Computed values

| Compound | Symmetry | Case | Functional | Remark | Result |
|---|---|---|---|---|---|
| orthorhombic ZnHg2PbTe3S | Pmm2, #25 | - | DFT-PBEsol | doubtful | mean electronic relative permittivity 10.95; long-wavelength refractive index (mean over directions) 3.309 |
| cubic AgTi | Fd-3m, #227 | - | AM05 | - | magnetic moment 0.39 μB/atom |
| SrTi2Ir3 | P4/mmm | - | hybrid DFT (HSE06) | - | formation energy -0.75 eV/atom |
| tetragonal CuPt | P4mm, #99 | - | DFT (r2SCAN) | - | formation energy -0.12 eV/atom |
| Cs4HCl2F | P2/m | - | r2SCAN+rVV10 | - | electrons per atom (filled shells, F 2p) 5.9; band centre from the valence band top (filled shells, F 2p) -2.85 eV |
| rhombohedral Al3CuLi4O8 | R-3m, #166 | - | DFT (r2SCAN) | - | electron mass (in the ab plane) 2.0 m_e; electron mass (along c) 26 m_e |
| Ca3Au5 | P-62m | - | DFT (r2SCAN) | - | states at the Fermi level 0.30 per eV per atom |
| trigonal Bi2Ba3 | P-3m1, #164 | - | r2SCAN+rVV10 | - | energy above hull 21 meV/atom; cohesive energy 3.51 eV/atom; density 6.00 g/cm³; formation energy with spin-orbit coupling -1.141 eV/atom |
| tetragonal RuYLa2Ba | P4/mmm, #123 | - | DFT (r2SCAN) | - | mean Bader charge (Ba) 0.63 e; mean Bader charge (La) 0.62 e; mean Bader charge (Y) 0.63 e; mean Bader charge (Ru) -2.44 e |
| Hf3N2 | R3m | - | DFT (r2SCAN) | - | width of hyperbolic range 0.00 eV; mean interband ε2 from 800 to 2500 nm 34 |
| chalcopyrite cadmium tin diarsenide | I-42d, #122 | (110) biaxial strain, ε = +0.8% | DFT-PBEsol | - | lowest optical phonon at the zone centre (negative if imaginary) 41.53 cm⁻¹ |
| cubic CuCoZrHf | F-43m, #216 | - | DFT (r2SCAN) | - | magnetisation 0.069 T; spin polarisation at Fermi level 14 % |
| monoclinic PdZnLa2O6 | P21/c, #14 | zinc on the lanthanum site (Zn(La)) | r2SCAN with HSE06 band edges | - | unpaired electrons (charge +1) 0.00; unpaired electrons (charge 0) 1; unpaired electrons (charge -1) 0.00 |
| orthorhombic In2AgLa | Cmcm, #63 | - | DFT (r2SCAN) | - | electrons per atom (filled shells, In 5s) 1.1; band centre from the Fermi level (filled shells, In 5s) -5.71 eV; electrons per atom (filled shells, In 5p) 2.3; band centre from the Fermi level (filled shells, In 5p) -2.32 eV |
| tetragonal PdNbTi2 | P4/mmm, #123 | - | DFT (r2SCAN) | - | states at the Fermi level per eV per atom of its element (Ti 3d) 0.94; states at the Fermi level per eV per atom of its element (Nb 4d) 1.19; states at the Fermi level per eV per atom of its element (Pd 4d) 0.20 |
| CaAu2ZnGa | I-4m2 | - | DFT (r2SCAN) | - | mean Bader charge (Ca) 1.47 e; mean Bader charge (Au) -1.13 e; mean Bader charge (Zn) 0.37 e; mean Bader charge (Ga) 0.42 e |
| P4/nmm SnO(001) on F-43m AlP(100) | - | - | r2SCAN+rVV10 | - | work of separation 0.754 J/m²; shortest distance across 2.82 Å; interface dipole -1.20 eV |
| Sr3BiP | Pnma | - | r2SCAN+rVV10 | - | vibrational free energy (50 K) 20 meV/atom; vibrational free energy (100 K) 13 meV/atom; vibrational free energy (200 K) -17 meV/atom; vibrational free energy (298 K) -57 meV/atom; vibrational free energy (600 K) -226 meV/atom; vibrational free energy (1000 K) -509 meV/atom |
| hexagonal Mn6HfSi6 | P6/mmm, #191 | - | DFT (r2SCAN) | - | plasma frequency 1.74 eV; rms Fermi velocity 2.68 ×10⁵ m/s; resistivity times mean free path 46.2 ×10⁻¹⁶ Ω m²; lowest plasma frequency 1.61 eV; highest plasma frequency 1.96 eV; resistivity times mean free path along best axis 40.3 ×10⁻¹⁶ Ω m² |
| hexagonal YLaS2F2 | P63mc, #186 | - | r2SCAN+rVV10 | - | magnetic moment 0.00 μB/atom |
| Ba3AgZn2 | P4/mmm | - | DFT (r2SCAN) | - | interband ε2 (0.5 eV) 59; interband ε2 (0.75 eV) 21; interband ε2 (1 eV) 18; interband ε2 (1.25 eV) 16; interband ε2 (1.5 eV) 10; interband ε2 (2 eV) 9.1 |
| orthorhombic PtRuZr2Ge2 | Pmc21, #26 | - | PET-OMat-S (machine-learned potential) | - | shear modulus (Hill average) 72.79 GPa; Young's modulus (Hill average) 190.2 GPa; highest zone-centre vibration of the computed cell 261.9 cm⁻¹; energy of mixing from ZrRuGe and ZrPtGe in the Pnma structure 4.961 meV/atom; Poisson's ratio (Hill average) 0.306; longitudinal speed of sound in a polycrystal 5.095 km/s |
| orthorhombic V5Nb | Cmmm, #65 | - | DFT-PBEsol | - | elastic Debye temperature 316.8 K |
| orthorhombic LiNaPo | Pnma, #62 | - | r2SCAN+rVV10 shifted to the HSE06 gap | - | theoretical onset above band gap 0.12 eV; onset of direct absorption at 10 per μm 3.25 eV; direct absorption at 589 nm 1.6 per μm; efficiency of an ideal solar cell 0.5 μm thick by direct absorption 20.6 % |